Computed values

Gd2Zn2In (P4/mbm)
functional: MACE-MPA-0 (machine-learned potential)
formation energy: -0.43 eV/atom

Ga2InBa3O8 (C2/m)
functional: HSE
computed band gap: 2.48 eV